When cubic yttrium thorium arsenide YTh₃As₄ (Pm3̄m) is calculated with r2SCAN, the shear modulus G is 54 GPa and the Young's modulus E is 137 GPa.
We ran r2SCAN on triclinic Ba₂Sr₂Ca₃ intermetallic (P1̄) and found that its stiffness coefficient c44 is 9.9 GPa, its stiffness coefficient c55 is 5.2 GPa, its stiffness coefficient c66 is 7.7 GPa, its stiffness coefficient c14 is 0.1 GPa, its stiffness coefficient c15 is -0.2 GPa and its stiffness coefficient c16 is -0.8 GPa.
When a cubic Ag(111)/rhombohedral NaYS₂(0001) junction, lattice match 2 is calculated with r²SCAN+rVV10, the smallest cross-interface atomic separation is 2.86 Å and the interfacial dipole shift is 1.64 eV.
We ran PET-OMAD-S (machine-learned potential) on tetragonal Ti₂Rh₂AsP (P4̄m2) and found that its VRH shear modulus G is 58.64 GPa, its E_VRH is 157.2 GPa, its formation energy referenced to the F4̄3m phases of TiRhAs and TiRhP is 3.441 meV atom⁻¹, its Poisson's ratio (Voigt–Reuss–Hill average) is 0.340, its polycrystalline longitudinal sound velocity is 5.850 km/s and its speed of sound (shear waves, polycrystal) is 2.880 km/s.